Task: estimate the HSE06 hybrid DFT result for As1 Au2 Cs1 [No. 63].
Answer: calculated minimum vertical gap between the valence and conduction bands 1.67 eV, calculated SOC-corrected band gap 1.51 eV and calculated minimum direct band gap with spin-orbit coupling 1.70 eV

Task: estimate the r2SCAN+U result for Na6CoF8 [Fm-3m].
Answer: calculated minimum vertical gap between the valence and conduction bands 4.00 eV